crystal	symmetry	theory	result
Mn₂PtO₆	P321, trigonal	r²SCAN+U	abs(m_spin) on Mn (SOC) 2.60 Bohr magnetons
NaCa2PuTe4	P2/m	r²SCAN+rVV10	abs(m_spin) on Pu (SOC) 4.79 Bohr magnetons
Co₃U₂O₈	Pnnm, orthorhombic	r²SCAN+U	abs(m_spin) on Co (SOC) 2.54 Bohr magnetons; abs(m_spin) on U (SOC) 0.82 Bohr magnetons
NiIrF6	P-31c	r²SCAN+U	abs(m_spin) on Ni (SOC) 1.76 Bohr magnetons
NaBi2IrO6	P21/c	r2SCAN	abs(m_spin) on Ir (SOC) 0.63 Bohr magnetons
Ca2PbNpO6	R3	r²SCAN+U	abs(m_spin) on Np (SOC) 1.00 Bohr magnetons
FeAlSb6	C2/m	r²SCAN+rVV10	abs(m_spin) on Fe (SOC) 1.41 Bohr magnetons
K₃SrCm₂O₆	C2/m, monoclinic	r2SCAN	size of the spin moment μ_S per curium atom with spin-orbit interaction included 5.82 Bohr magnetons
Gd3Pt4	R-3	r2SCAN	abs(m_spin) on Gd (SOC) 7.00 Bohr magnetons; net spin moment with SOC 21.32 μB per formula unit
Ni₅Pt₇	Pmmm, orthorhombic	r2SCAN	abs(m_spin) on Pt (SOC) 0.24 Bohr magnetons; net spin moment with SOC 6.15 μB per formula unit
Ac2VN3	C2/c	r2SCAN	abs(m_spin) on V (SOC) 0.42 Bohr magnetons; net spin moment with SOC 0.75 μB per formula unit
KUBr6	Cc	r²SCAN+rVV10	abs(m_spin) on U (SOC) 1.09 Bohr magnetons
Rb2LiUS4	P2/m	r²SCAN+rVV10	abs(m_spin) on U (SOC) 1.06 Bohr magnetons
TiV₂PtN	P4/mmm, tetragonal	r2SCAN	abs(m_spin) on V (SOC) 1.08 Bohr magnetons
NaPdNp₂Se₄	Cmcm, orthorhombic	r2SCAN	abs(m_spin) on Pd (SOC) 0.17 Bohr magnetons; abs(m_spin) on Np (SOC) 3.38 Bohr magnetons; net spin moment with SOC 6.86 μB per formula unit
Tl2TcCl2F4	C2/m	r2SCAN	abs(m_spin) on Tc (SOC) 1.68 Bohr magnetons
FeIn₂SbO₇	Imma, orthorhombic	r²SCAN+U	abs(m_spin) on Fe (SOC) 4.01 Bohr magnetons
NaTlCoCl₄	P2₁/m, monoclinic	r²SCAN+U+rVV10	abs(m_spin) on Co (SOC) 2.56 Bohr magnetons
LiCeSbO	P4/nmm, tetragonal	r2SCAN	abs(m_spin) on Ce (SOC) 0.59 Bohr magnetons
Cs2PuI4Cl2	C2/m	r²SCAN+rVV10	abs(m_spin) on Pu (SOC) 3.80 Bohr magnetons
Pu2H5	I41/amd	r2SCAN	abs(m_spin) on Pu (SOC) 4.24 Bohr magnetons
PbCu4(SeO3)4Br2	C2/c	r2SCAN	abs(m_spin) on Cu (SOC) 0.65 Bohr magnetons
KAmO₄	C2/c, monoclinic	r2SCAN	abs(m_spin) on Am (SOC) 1.97 Bohr magnetons; abs(m_spin) on O (SOC) 0.15 Bohr magnetons
Sr₂CoIr₂	Immm, orthorhombic	r2SCAN	abs(m_spin) on Co (SOC) 1.95 Bohr magnetons